Q: What does r2SCAN give for ZrTaPt4 in C2/m?
A: The energy above hull is 22 meV/atom, the cohesive energy is 7.02 eV/atom, the states at Fermi level is 0.28 per eV per atom, the unenhanced Sommerfeld coefficient is 3.90 mJ/(mol K²), the density is 17.33 g/cm³ and the formation energy with spin-orbit coupling is -0.932 eV/atom.

Q: What does PBEsol+DMFT give for a CoCuAl(100) slab in P2_1/m (3.8 Å thick film)?
A: The electronic heat capacity coefficient γ is 68.49 mJ/(mol K²).

Task: estimate the r2SCAN result for Cu2AuIn4 in R-3m.
Answer: energy above hull 48 meV/atom, cohesive energy 3.09 eV/atom, states at Fermi level 0.33 per eV per atom, unenhanced Sommerfeld coefficient 5.53 mJ/(mol K²), density 9.03 g/cm³ and formation energy with spin-orbit coupling -0.126 eV/atom

Task: estimate the r2SCAN result for Ba3Zn2Ga3 in Cmcm.
Answer: energy above hull 50 meV/atom, cohesive energy 2.58 eV/atom, states at Fermi level 0.56 per eV per atom, unenhanced Sommerfeld coefficient 10.56 mJ/(mol K²) and density 5.45 g/cm³

Q: What does PBEsol+DMFT give for NiWSe4 in P2/c?
A: The electronic heat capacity coefficient γ is 10.926 mJ/(mol K²).

Q: What does r2SCAN give for YFeCo in P-6m2?
A: The energy above hull is 187 meV/atom, the cohesive energy is 4.46 eV/atom, the states at Fermi level is 0.17 per eV per atom, the unenhanced Sommerfeld coefficient is 1.23 mJ/(mol K²) and the density is 6.35 g/cm³.

Q: What does r2SCAN give for ScHfCo2 in Fm-3m?
A: The energy above hull is 7 meV/atom, the cohesive energy is 5.34 eV/atom, the states at Fermi level is 0.36 per eV per atom, the unenhanced Sommerfeld coefficient is 3.44 mJ/(mol K²), the density is 9.08 g/cm³ and the formation energy with spin-orbit coupling is -0.385 eV/atom.

Q: What does PBEsol give for MgTiRhGa in F-43m?
A: The lowest optical phonon at the zone centre (negative if imaginary) is 168.4 cm⁻¹, the mean electronic relative permittivity is 23.42, the mean linear thermal expansion coefficient at 300 K is 11.53 10⁻⁶/K, the mean Grüneisen parameter at 300 K is 1.936, the heat capacity at constant pressure at 300 K is 92.64 J/(mol K) and the entropy at 298.15 K is 114.72 J/(mol K).

Task: estimate the r2SCAN result for a-Fe56Co20Si8B16 (remark: a learned potential made the glass).
Answer: vibrational entropy at 300 K 2.99 k_B per atom and zero-point energy 48.7 meV/atom

Task: estimate the r2SCAN result for V3Fe2N in P4_132.
Answer: energy above hull 139 meV/atom, cohesive energy 5.16 eV/atom, states at Fermi level 0.59 per eV per atom, unenhanced Sommerfeld coefficient 8.40 mJ/(mol K²) and density 6.90 g/cm³

Task: estimate the r2SCAN result for Mg14CoBi in P-6m2.
Answer: energy above hull 102 meV/atom, cohesive energy 1.88 eV/atom, states at Fermi level 0.39 per eV per atom, unenhanced Sommerfeld coefficient 14.7 mJ/(mol K²), density 2.88 g/cm³ and formation energy with spin-orbit coupling 0.056 eV/atom

Task: estimate the r2SCAN result for HfZrMn4 in P63mc.
Answer: energy above hull 3 meV/atom, cohesive energy 4.34 eV/atom, states at Fermi level 0.49 per eV per atom, unenhanced Sommerfeld coefficient 6.96 mJ/(mol K²), density 8.35 g/cm³ and formation energy with spin-orbit coupling -0.180 eV/atom